First-principles data

Compound, Symmetry, Functional, Result
WIn2N4, I-4, r2SCAN, unit-cell volume 230.6 Å³; number of formula units Z 2
Nb4Ir, I4/m, HISS, unit-cell volume 168.8 Å³; number of atoms in the cell 10
Zn3Y6SiGe2, C2/m, r2SCAN, unit-cell volume 532.3 Å³; number of formula units Z 2
MoW2, I4/mmm, PET-MAD-S 1.6 (machine-learned potential), unit-cell volume 95.29 Å³; number of formula units Z 2; volume per atom 15.88 Å³
Ir2CoPt, P4mm, PET-OMat-S (machine-learned potential), unit-cell volume 55.70 Å³; number of formula units Z 1; volume per atom 13.93 Å³
Zr5HfN6, P-62m, HISS+SOC, unit-cell volume 155.4 Å³; number of atoms in the cell 12
K2TiF5, Immm, r2SCAN, unit-cell volume 270.4 Å³; number of atoms in the cell 16
Cu2HgBaP2, P-3m1, r2SCAN, unit-cell volume (6 atoms) 118.5 Å³
Bi2Ir3Fe4Ti9, P4mm, r2SCAN, unit-cell volume (Z = 1) 296.3 Å³
AgZnIn3, P21/m, r2SCAN, unit-cell volume (10 atoms) 226.7 Å³
cubic zirconium monoxide, -, MACE-MPA-0 (machine-learned potential), unit-cell volume 100.5 Å³; number of atoms in the cell 8
CuBeGe2As4, I-42m, PET-OMat-S (machine-learned potential), unit-cell volume 338.1 Å³; number of atoms in the cell 16
V3HfS6, R-3, r2SCAN, unit-cell volume (hexagonal axes) 1169 Å³; number of formula units Z 6
4H-tin disulfide, -, PET-OMAD-S+D3(BJ) (machine-learned potential), unit-cell volume 126.7 Å³; number of formula units Z 2
Os2Na3Sb5, P-1, r2SCAN, unit-cell volume 1003 Å³; number of atoms in the cell 40
Heusler InAu2Sc, -, r2SCAN, unit-cell volume 305.9 Å³; number of atoms in the cell 16
ordered LiBr0.5Cl0.5, R-3m, PET-MAD-S 1.6+D3(BJ) (machine-learned potential), unit-cell volume (hexagonal axes) 216.7 Å³; number of atoms in the cell 12
AuHf2, I4/mmm, PBE, unit-cell volume (Z = 2) 123.5 Å³
body-centered cubic strontium, -, PET-OMAD-S (machine-learned potential), unit-cell volume (2 atoms) 102.1 Å³
Gd2O2Br, I4/mmm, r2SCAN+rVV10, unit-cell volume (Z = 2) 188.3 Å³
AuPdSiSb, P3m1, PBE, unit-cell volume 80.38 Å³; number of atoms in the cell 4
Sc3LuLa4O12, P-1, PET-MAD-S 1.6+D3(BJ) (machine-learned potential), unit-cell volume 268.2 Å³; number of atoms in the cell 20; volume per atom 13.41 Å³
wurtzite germanium carbide, P63mc, PBEsol, unit-cell volume (Z = 2) 47.94 Å³
Al2GaAg2, P2/m, r2SCAN, unit-cell volume 89.53 Å³; number of formula units Z 1